Calculated properties

Crystal & Symmetry & Method & Fully spin-polarised energy range at the top of the valence band [eV] & Conduction band edge splitting ΔE$_{c}$ between spin channels [eV] \\
\hline
V$_{3}$Ba$_{2}$F$_{12}$ & P$\bar{1}$, #2 & r2SCAN+U & 4.61 & 1.54 \\
Na2Cr2US6 & C2/m & DFT (r2SCAN) & 1.37 & 0.89 \\
C10H10Br2Cl4CoN2 & P-1 & r2SCAN+rVV10 & 0.97 & 0.02 \\
Np$_{3}$CoTl$_{2}$O$_{12}$ & P$\bar{1}$, #2 & r2SCAN+U & 0.09 & 0.00 \\
TaCs3Cl7 & P4/mbm, #127 & r2SCAN+rVV10 & 2.42 & 0.40 \\
C$_{4}$H$_{16}$Cl$_{4}$CuN$_{2}$O$_{2}$ & C2/c, #15 & r2SCAN+rVV10 & 0.08 & 3.95 \\
Cu$_{2}$EuSiS$_{4}$ & I$\bar{4}$2m, #121 & DFT (r2SCAN) & 0.72 & 0.15 \\
BaMnP$_{2}$O$_{8}$ & P$\bar{3}$, #147 & r2SCAN+U & 0.07 & 0.72 \\
PuUSr$_{2}$O$_{6}$ & P2$_{1}$/c, #14 & r2SCAN+U & 2.54 & 0.36 \\